compound  symmetry  functional  remark  result
Cd₆GeO₈  Fm3̄m  r²SCAN  -  magnetic moment 0.00 μB per formula unit
SiBr₂  Cmcm  r2SCAN+rVV10  -  magnetic moment per formula unit 0.00 μB
SbAs₂I₉  P1  r2SCAN+rVV10  -  magnetic moment 0.00 μB per formula unit
Ag₃SBr  R3̄c  r²SCAN  -  net moment per formula unit 0.00 μB
Heusler MnCo₂Sn  -  r²SCAN  -  net moment 5.22 μB/formula unit
Ba₄Y₂O₅  P4/mmm  r2SCAN+rVV10  the magnetic order is undecided  total magnetic moment 0.97 μB per formula unit
Ti4CN3  Pm-3m  r²SCAN  -  magnetic moment per formula unit 0.00 μB
K₂Ag₃Au₃S₄  P3̄m1  r²SCAN  -  magnetic moment per formula unit 0.00 μB